Formula & Symmetry & Case & Theory & Remark & Result \\
\hline
Aurivillius-phase Bi2W2O9 & Pbcn, no. 60 & O interstitial & r2SCAN with HSE06 band edges & further charges may be stable & unpaired electron count at charge +4 0.00; unpaired electron count at charge +3 1; unpaired electron count at charge +2 0.00; unpaired electron count at charge +1 1; unpaired electron count at charge 0 0.00; unpaired electron count at charge -2 0.00 \\
CaBi2O4 & C2/m & Mn on Ca's site & r2SCAN with HSE06 band edges & further charges may be stable & unpaired electron count at charge +2 3; unpaired electron count at charge +1 4; unpaired electron count at charge 0 5 \\
In2AsP & P-4m2 & interstitial As & r2SCAN+rVV10 with HSE06 band edges & - & unpaired electron count at charge +1 0.00; unpaired electron count at charge 0 1 \\
ZnSnP14 & Pnma, no. 62 & substitutional S on the P site, crystallographic site 8d, x/a = 0.14, y/b = 0.05, z/c = 0.12 & r2SCAN with HSE06 band edges & - & unpaired electron count at charge +1 0.00; unpaired electron count at charge 0 1; unpaired electron count at charge -1 0.00 \\
Ag2MgGeO4 & I-4, no. 82 & missing Mg atom & r2SCAN with HSE06 band edges & - & unpaired electron count at charge -1 1; unpaired electron count at charge -2 0.00 \\
Zr3O3N2 & Cm, no. 8 & substitutional Nb on the Zr site, Wyckoff position 2a (0.67, 0, 0.19) & r2SCAN with HSE06 band edges & - & unpaired electron count at charge +1 0.00; unpaired electron count at charge 0 1; unpaired electron count at charge -1 2; unpaired electron count at charge -3 0.00 \\
Cu2BeSnSe4 & I-4, no. 82 & Cu on the Sn site & r2SCAN with HSE06 band edges & - & unpaired electron count at charge 0 3; unpaired electron count at charge -1 2; unpaired electron count at charge -2 1 \\
K2TiO3 & Cmcm & Al on Ti's site & r2SCAN with HSE06 band edges & - & unpaired electron count at charge +1 0.00; unpaired electron count at charge 0 1; unpaired electron count at charge -1 0.00 \\
Au2(Se2O5)(SeO3)2 & C2/c & interstitial O & r2SCAN with HSE06 band edges & - & unpaired electron count at charge +1 1; unpaired electron count at charge 0 0.00; unpaired electron count at charge -2 0.00 \\
Ca6SnO8 & Fm-3m, no. 225 & O interstitial & r2SCAN with HSE06 band edges & - & unpaired electron count at charge +2 2; unpaired electron count at charge +1 1; unpaired electron count at charge 0 0.00; unpaired electron count at charge -1 1; unpaired electron count at charge -2 0.00 \\
Si-I & - & Au interstitial & r2SCAN with HSE06 band edges & - & unpaired electron count at charge +1 0.00; unpaired electron count at charge 0 1 \\
defect chalcopyrite CdAl2Te4 & I-4 & N on Te's site & r2SCAN+rVV10 with HSE06 band edges & further charges may be stable & unpaired electron count at charge 0 1; unpaired electron count at charge -1 0.00 \\
Ca3ZrSi2O9 & P2_1/c, no. 14 & Ca on the Zr site & r2SCAN with HSE06 band edges & - & unpaired electron count at charge +1 1; unpaired electron count at charge 0 0.00; unpaired electron count at charge -1 1; unpaired electron count at charge -2 0.00 \\
4H-SiC & P6_3mc, no. 186 & substitutional Bi on the C site, Wyck. 2b, frac. coords. 1/3 2/3 0.44 & r2SCAN with HSE06 band edges & - & unpaired electron count at charge +1 0.00; unpaired electron count at charge 0 1 \\
foordite SnNb2O6 & - & Nb interstitial & r2SCAN with HSE06 band edges & further charges may be stable & unpaired electron count at charge +5 0.00; unpaired electron count at charge +3 0.00; unpaired electron count at charge +2 1; unpaired electron count at charge +1 0.00; unpaired electron count at charge 0 1 \\
In2SnO5 & Cmcm, no. 63 & substitutional Mg on the In site & r2SCAN with HSE06 band edges & - & unpaired electron count at charge +2 1; unpaired electron count at charge +1 0.00; unpaired electron count at charge 0 1; unpaired electron count at charge -1 0.00 \\
CuInSiS4 & I-4, no. 82 & substitutional Mg on the In site & r2SCAN with HSE06 band edges & further charges may be stable & unpaired electron count at charge 0 1; unpaired electron count at charge -1 0.00 \\
KPt2S3 & R-3m, no. 166 & missing Pt atom, crystallographic site 9e, x/a = 0.5, y/b = 0, z/c = 0 & r2SCAN with HSE06 band edges & further charges may be stable & unpaired electron count at charge +2 0.00; unpaired electron count at charge +1 1; unpaired electron count at charge 0 0.00; unpaired electron count at charge -1 1; unpaired electron count at charge -2 0.00 \\
Sr(SCN)2 & C2/c & interstitial S & r2SCAN with HSE06 band edges & - & unpaired electron count at charge +2 0.00; unpaired electron count at charge +1 1; unpaired electron count at charge 0 0.00; unpaired electron count at charge -1 1; unpaired electron count at charge -2 0.00 \\
ordered W0.5Mo0.5S2 & P-6m2, no. 187 & S on the W site & r2SCAN+rVV10 with HSE06 band edges & - & unpaired electron count at charge 0 0.00; unpaired electron count at charge -1 1 \\
Al2Mo3O12 & Pbcn & Cl on O's site, site 8d at 0.17 0.14 0.19 & r2SCAN with HSE06 band edges & further charges may be stable & unpaired electron count at charge +1 0.00; unpaired electron count at charge 0 1 \\
LaTa3O9 & C2/m, no. 12 & Ta on the La site & r2SCAN with HSE06 band edges & further charges may be stable & unpaired electron count at charge +2 0.00; unpaired electron count at charge +1 1 \\
Y3ONS2 & C2/m, no. 12 & substitutional Mg on the Y site, 4i position, fractional coordinates 0.2, 0, 0.67 & r2SCAN with HSE06 band edges & further charges may be stable & unpaired electron count at charge 0 1; unpaired electron count at charge -1 0.00 \\
PbUO4 & Pbcm, no. 57 & substitutional Nb on the U site & r2SCAN with HSE06 band edges & - & unpaired electron count at charge 0 1; unpaired electron count at charge -1 0.00 \\
Y3BiO7 & P-1, no. 2 & substitutional N on the O site, 2i position, fractional coordinates 0.3, 0.07, 0.51 & r2SCAN with HSE06 band edges & - & unpaired electron count at charge +3 0.00; unpaired electron count at charge +1 0.00; unpaired electron count at charge 0 1; unpaired electron count at charge -1 0.00 \\
Sr6ZrO8 & Fm-3m, no. 225 & substitutional N on the O site, crystallographic site 24e, x/a = 0.21, y/b = 0, z/c = 0 & r2SCAN with HSE06 band edges & further charges may be stable & unpaired electron count at charge +3 0.00; unpaired electron count at charge +1 2; unpaired electron count at charge 0 1; unpaired electron count at charge -1 0.00 \\
Cu2S & P4_32_12, no. 96 & substitutional Cr on the Cu site & r2SCAN with HSE06 band edges & - & unpaired electron count at charge +1 4; unpaired electron count at charge 0 5 \\
AgNb3O8 & Ibam & Nb on Ag's site & r2SCAN with HSE06 band edges & further charges may be stable & unpaired electron count at charge +4 0.00; unpaired electron count at charge +3 1 \\
4BS (Pb5O4(SO4)) & - & O interstitial & r2SCAN with HSE06 band edges & further charges may be stable & unpaired electron count at charge +2 0.00; unpaired electron count at charge 0 0.00; unpaired electron count at charge -1 1; unpaired electron count at charge -2 0.00 \\
MnP4 & Cc & N on P's site, site 4a at 0.29 0.06 0.52 & r2SCAN with HSE06 band edges & - & unpaired electron count at charge 0 0.00; unpaired electron count at charge -1 1 \\
Ba8In8O19 & Cm, no. 8 & missing In atom, Wyckoff position 2a (0.75, 0, 0.33) & r2SCAN with HSE06 band edges & further charges may be stable & unpaired electron count at charge +1 0.00; unpaired electron count at charge 0 1; unpaired electron count at charge -1 0.00; unpaired electron count at charge -2 1; unpaired electron count at charge -3 0.00 \\
LiAsF6 & R-3, no. 148 & Li interstitial & r2SCAN with HSE06 band edges & further charges may be stable & unpaired electron count at charge +1 0.00; unpaired electron count at charge 0 1 \\